{"formula": "YB₆", "sg": "Pm-3m", "xc": "PBEsol+SOC", "volume of the unit cell (7 atoms) [Å³]": 67.68}
{"formula": "ZnAl₂Fe₉", "sg": "P-3m1", "xc": "hybrid DFT (HSE06)", "remark": "doubtful", "unit-cell volume (Z = 1) [Å³]": 156.3}
{"formula": "AgScMg₄", "sg": "P4/mmm", "xc": "PET-MAD-S 1.6 (machine-learned potential)", "unit cell volume (6 atoms) [Å³]": 127.5, "volume per atom [Å³]": 21.25}
{"formula": "Fe₃Nb₃H", "sg": "Fd-3m", "xc": "DFT (r2SCAN)", "conventional cell volume [Å³]": 1469, "number of atoms in the cell": 112, "volume per atom [Å³]": 13.12}
{"formula": "Cu₃Ag₅", "sg": "R3m", "xc": "DFT (r2SCAN)", "unit-cell volume (hexagonal axes) [Å³]": 366.0, "number of formula units Z": 3}
{"formula": "In₂Ni₁₂VTa", "sg": "I4/mmm", "xc": "PET-OMat-S (machine-learned potential)", "unit cell volume [Å³]": 394.7, "number of formula units Z": 2, "volume per atom [Å³]": 12.34}
{"formula": "TiZr₂N₃", "sg": "C2/m", "xc": "DFT-PBEsol", "volume of the unit cell (12 atoms) [Å³]": 131.7}
{"formula": "Li₄TeO₅", "sg": "I4/m", "xc": "DFT (r2SCAN)", "unit-cell volume (20 atoms) [Å³]": 183.2, "volume per atom [Å³]": 9.160}
{"formula": "Ag2ZnCl4", "sg": "Pnma", "xc": "DFT (r2SCAN)", "volume of the conventional unit cell (Z = 4) [Å³]": 674.5}
{"formula": "α-GaAgO₂", "xc": "PET-MAD-S 1.6 (machine-learned potential)", "conventional cell volume (hexagonal axes, 12 atoms) [Å³]": 143.6}
{"formula": "Ru₄LaP₃", "sg": "P4/mmm", "xc": "DFT (r2SCAN)", "volume of the conventional unit cell (8 atoms) [Å³]": 129.3}
{"formula": "Bi₄Mg₄Sr₃BaS₂", "sg": "Amm2", "xc": "DFT (r2SCAN)", "unit cell volume [Å³]": 839.5, "number of formula units Z": 2}
{"formula": "SnNiO₃", "sg": "R3c", "xc": "DFT (r2SCAN)", "cell volume (hexagonal axes) [Å³]": 329.9, "number of formula units Z": 6, "volume per atom [Å³]": 11.00}
{"formula": "AlLi₂Ti", "sg": "Fm-3m", "xc": "DFT-PBE", "cell volume V [Å³]": 237.9, "number of atoms in the cell": 16}
{"formula": "TiKF₅", "sg": "C2/m", "xc": "DFT (r2SCAN)", "volume of the conventional unit cell (Z = 2) [Å³]": 208.5, "volume per atom [Å³]": 14.89}
{"formula": "HfSn2S4Se2", "sg": "Cm", "xc": "PET-OMAD-S+D3(BJ) (machine-learned potential)", "unit cell volume (Z = 2) [Å³]": 393.2}
{"formula": "CoB", "sg": "Pnma", "xc": "BEEF-vdW", "unit cell volume (Z = 4) [Å³]": 62.16}
{"formula": "Ir₃OsTm₂B₄", "sg": "C2", "xc": "DFT-PBE", "unit-cell volume [Å³]": 291.4, "number of formula units Z": 2}
{"formula": "NbHf₂CN₂", "sg": "I4mm", "xc": "DFT (r2SCAN)", "conventional cell volume (12 atoms) [Å³]": 139.1}
{"formula": "Ca2MgInO", "sg": "P4/mmm", "xc": "SevenNet-0 (machine-learned potential)", "remark": "doubtful: it relaxed to a cell whose proportions differ from the given one's by over 8%", "conventional cell volume (Z = 1) [Å³]": 105.0, "volume per atom [Å³]": 21.00}
{"formula": "D022 ZrAl3", "sg": "I4/mmm", "xc": "PET-OMat-S (machine-learned potential)", "volume of the conventional unit cell (Z = 2) [Å³]": 140.7}
{"formula": "Fe₃Cr", "sg": "P-6m2", "xc": "WC", "cell volume (Z = 1) [Å³]": 41.34, "volume per atom [Å³]": 10.34}
{"formula": "CdHgSBr", "sg": "Cmmm", "xc": "optB86b-vdW", "volume of the conventional unit cell [Å³]": 867.8, "number of formula units Z": 8}
{"formula": "CaAgBi", "sg": "P63mc", "xc": "r2SCAN+rVV10", "unit cell volume (6 atoms) [Å³]": 156.5}